DFT results

r2SCAN+rVV10 gives SrAg6Ga2 [P4/mmm] a crystal density of 8.35 g cm⁻³, a ΔE vs. competing phases of 34 meV atom⁻¹, a cohesion energy of 3.17 eV per atom and a density of states at the Fermi energy of 0.36 per eV per atom.
r2SCAN predicts that InPt2Mg3 [Fd-3m] has a crystal density of 8.46 g cm⁻³, a ΔE vs. competing phases of 37 meV atom⁻¹, a cohesion energy of 3.84 eV per atom and a density of states at the Fermi energy of 0.40 per eV per atom.
r2SCAN gives Tl2Pt [P6_3/mmc] a crystal density of 13.03 g cm⁻³, a ΔE vs. competing phases of 162 meV atom⁻¹, a cohesion energy of 3.25 eV per atom and a density of states at the Fermi energy of 0.38 per eV per atom.
r2SCAN+rVV10 predicts that amorphous Se0.58Sb0.35Ge0.07 (remark: a learned potential made the glass) has a mass per unit volume of 5.040 g cm⁻³, an E of 18.105 GPa, an average coordination number of 2.587, a mean nearest-neighbour bond distance of 2.603 Å and an energy of formation of -0.178 eV per atom.